Computed values

| crystal | symmetry | method | result |
|---|---|---|---|
| AlGa2Ni3 | P-3m1 | r²SCAN | nearest-neighbour Ni–Ga distance 2.47 Å; nearest-neighbour Ni–Al distance 2.49 Å |
| Hf4Co | I4/m | r²SCAN | nearest-neighbour Hf–Co distance 2.75 Å |
| CeK2O6Te | Fm-3m | r²SCAN | nearest-neighbour Te–O distance 1.93 Å; nearest-neighbour Ce–O distance 2.23 Å; nearest-neighbour K–O distance 2.95 Å |
| CaIn2Zn2 | I4/mmm | r²SCAN | NN Zn–Zn separation 2.39 Å; nearest-neighbour Zn–In distance 2.79 Å; nearest-neighbour Ca–Zn distance 3.31 Å |
| FeLiO6Se2 | I-42d | r2SCAN+U | nearest-neighbour Se–O distance 1.69 Å; nearest-neighbour Fe–O distance 1.99 Å; nearest-neighbour Li–O distance 1.99 Å |
| ordered Hf0.25Zr0.75Ru | R-3m | r²SCAN | nearest-neighbour Zr–Ru distance 2.80 Å; nearest-neighbour Hf–Ru distance 2.81 Å |
| Ba3NbP3O | Pnma | r2SCAN+rVV10 | nearest-neighbour Nb–O distance 1.88 Å; nearest-neighbour Nb–P distance 2.38 Å; nearest-neighbour Ba–O distance 2.62 Å |
| CoHfIrZn | F-43m | r²SCAN | nearest-neighbour Co–Zn distance 2.67 Å; nearest-neighbour Hf–Co distance 2.67 Å; nearest-neighbour Hf–Ir distance 2.67 Å |
| Bi4GeY5 | I4/m | r2SCAN+rVV10 | nearest-neighbour Y–Ge distance 2.94 Å; nearest-neighbour Y–Bi distance 3.11 Å |
| AuNpTe3Tl | P21/m | r2SCAN+rVV10 | nearest-neighbour Au–Te distance 2.77 Å; nearest-neighbour Np–Te distance 3.06 Å; nearest-neighbour Tl–Te distance 3.43 Å |
| CaLaPtCu | Amm2 | r²SCAN | nearest-neighbour Pt–Cu distance 2.68 Å; nearest-neighbour La–Pt distance 3.05 Å; nearest-neighbour Ca–Cu distance 3.07 Å |
| LaPd6P4 | P-6m2 | r²SCAN | nearest-neighbour Pd–P distance 2.40 Å; nearest-neighbour La–P distance 3.07 Å |
| Ga5O12Sc3 | Ia-3d | r²SCAN | nearest-neighbour Ga–O distance 1.83 Å; nearest-neighbour Sc–O distance 2.25 Å |
| AsBiLa2 | P63/mmc | r2SCAN+rVV10 | nearest-neighbour La–As distance 3.11 Å; nearest-neighbour La–Bi distance 3.33 Å |
| BiCu5Pd6 | Cmmm | r²SCAN | nearest-neighbour Pd–Cu distance 2.58 Å; nearest-neighbour Pd–Bi distance 2.75 Å |
| scheelite-type AsNdO4 | - | r²SCAN | nearest-neighbour As–O distance 1.70 Å; nearest-neighbour Nd–O distance 2.45 Å |
| As2Cu2Li2Sr | R-3m | r²SCAN | nearest-neighbour Cu–As distance 2.43 Å; nearest-neighbour Li–As distance 2.65 Å; nearest-neighbour Sr–As distance 3.23 Å |
| Ti4Ni3Pt2 | C2/m | r²SCAN | nearest-neighbour Ti–Ni distance 2.53 Å; nearest-neighbour Ti–Pt distance 2.63 Å |
| Cu3Ga2La3 | Cmcm | r²SCAN | nearest-neighbour Cu–Ga distance 2.47 Å; nearest-neighbour La–Cu distance 3.06 Å |
| Ca3Pd4Si2 | C2/m | r²SCAN | nearest-neighbour Pd–Si distance 2.34 Å; nearest-neighbour Ca–Pd distance 2.97 Å |
| P10Zn7 | Fdd2 | r²SCAN | NN P–P separation 2.15 Å; nearest-neighbour Zn–P distance 2.35 Å |
| B2In2Rh6Sn3 | P-62m | r²SCAN | nearest-neighbour Rh–B distance 2.16 Å; nearest-neighbour Sn–B distance 2.67 Å; nearest-neighbour Rh–In distance 2.88 Å |
| As4La2Rh3Ta | P-4m2 | r²SCAN | nearest-neighbour Rh–As distance 2.46 Å; nearest-neighbour Ta–As distance 2.60 Å; nearest-neighbour La–As distance 3.21 Å |
| olivine-type Br4Li2Zn | - | r²SCAN | nearest-neighbour Zn–Br distance 2.38 Å; nearest-neighbour Li–Br distance 2.70 Å |